Formula, Space group, Theory, Result
BaRuGeO6, P312, r²SCAN, unit cell dimension a 5.109 Å; c-axis lattice parameter 5.744 Å; crystal density 5.206 g/cm^3; average nearest-neighbour interatomic distance 1.988 Å
CaNi3Al2, P6/mmm, r²SCAN, unit cell dimension a 5.239 Å; c-axis lattice parameter 3.757 Å; crystal density 5.022 g/cm^3; average nearest-neighbour interatomic distance 2.514 Å; average distance from Ni to its 8 nearest neighbors 2.516 Å